Simulation summary

cubic ordered CdTe0.25Se0.75 (P-43m, #215) was studied in r2SCAN+rVV10, where its mass-specific heat capacity at room temperature equals 0.238 J/(g K).
Within r2SCAN, hexagonal Al5C3N (P63/mmc, #194) is found to have a mass-specific heat capacity at room temperature of 0.802 J/(g K).
zinc-blende InSb (F-43m, #216) was studied in r2SCAN+rVV10, where its mass-specific heat capacity at room temperature equals 0.205 J/(g K).
Within r2SCAN, SrSi2O5 (Cmce) is found to have a mass-specific heat capacity at room temperature of 0.587 J/(g K).
trigonal ordered ZnSe0.5S0.5 (P3m1, #156) was studied in r2SCAN, where its mass-specific heat capacity at room temperature equals 0.386 J/(g K).
Within r2SCAN, Bi2(SeO3)2(SeO4) (C2/c) is found to have a mass-specific heat capacity at room temperature of 0.356 J/(g K).
Within r2SCAN+U, Ni3TeO6 (R3) is found to have a mass-specific heat capacity at room temperature of 0.476 J/(g K).